Computed values

| crystal | symmetry | functional | result |
|---|---|---|---|
| trigonal Ca2SbCl | P3m1, #156 | DFT (PBE) | cell volume 139.1 Å³; number of atoms in the cell 4; volume per atom 34.77 Å³ |
| rhombohedral AlHgSbTe | R3m, #160 | PET-OMAD-S+D3(BJ) (machine-learned potential) | cell volume (hexagonal axes, 12 atoms) 364.7 Å³ |